Calculated properties

- ordered CuSn0.5Si0.5P2 (Ama2): N12 (remark: doubtful: the average over energy may be far from the value at the Fermi level itself, and can even change the other way) N(E) within ~0.4 eV of EF 0.351 states/eV per atom